First-principles data

[r2SCAN] ordered Hf0.75Zr0.25N [#221]: E_hull = 51 meV per atom, cohesive energy = 7.38 eV/atom, Fermi-level density of states = 0.31 per eV per atom, unenhanced Sommerfeld coefficient γ = 1.46 mJ/(mol K²), density ρ = 12.11 g/cm3, DFT+SOC formation energy = -1.888 eV/atom
[PBEsol+DMFT] Ti3CrN4 [#65]: Sommerfeld constant = 24.528 mJ/(mol K²)
[r2SCAN] Y2Pd5Ga3 [#36]: E_hull = 37 meV per atom, cohesive energy = 4.57 eV/atom, Fermi-level density of states = 0.40 per eV per atom, unenhanced Sommerfeld coefficient γ = 9.5 mJ/(mol K²), density ρ = 8.77 g/cm3
[r2SCAN] NiCu2Au [#139]: E_hull = 55 meV per atom, cohesive energy = 3.95 eV/atom, Fermi-level density of states = 0.48 per eV per atom, unenhanced Sommerfeld coefficient γ = 4.56 mJ/(mol K²), density ρ = 12.51 g/cm3, DFT+SOC formation energy = 0.004 eV/atom